Calculated properties

compound; space group; system; theory; standard deviation of the hydrogen adsorption energy over the BEEF-vdW ensemble [eV]
CrMn2AlB4; #47; (111) facet; the study of adsorption in BEEF-vdW (on RPBE's structures); 0.08